Computed values

Q: What does GFN1-xTB (tight binding) give for WSSe [R3m]?
A: The volume is 18 Å³/atom.

Task: estimate the r2SCAN result for Pt$_3$Tl$_2$P [P6/mmm].
Answer: volume 21 Å³/atom